| Crystal | Symmetry | Method | Result |
|---|---|---|---|
| CdHg2In3Sb3Te3 | Cm | GGA-PBEsol | E_form -0.15 eV per atom |
| La5Y3Se8 | R-3m | r2SCAN+rVV10 | interband ε2 at 3 eV 1.4; interband ε2 at 5 eV 6.4 |